Compound  Symmetry  Case  Method  Remark  Result
RbHg2InTe4  I222  neutral rubidium vacancy defect, 32 atoms per supercell  PBEsol  doubtful: the moment doesn't fit the electron count, so bands are partly filled on this k-mesh  M_tot per cell 0.741 μ_B; highest spin moment of any atom 0.044 μ_B
Cs4OsO4  I4/m  -  r2SCAN  -  separation of the two highest valence bands in the VBM spin channel 0.00 eV
ZnO  R3m  free holes  HSE06 with spin–orbit coupling  -  maximum S²σ/τ at 300 K 15 ×10¹⁰ W/(m K² s); maximum S²σ/τ at 600 K 39 ×10¹⁰ W/(m K² s); maximum S²σ/τ at 900 K 61 ×10¹⁰ W/(m K² s)
TaPd5Cu2  I4/mmm  -  r2SCAN  -  frequency-pressure slope of the highest phonon mode 2.9 cm-1/GPa; Grüneisen parameter of the highest-frequency mode 2.51; minimum Grüneisen coefficient of vibrational modes with wavenumbers of at least 50 cm-1 1.8; K_0 193 GPa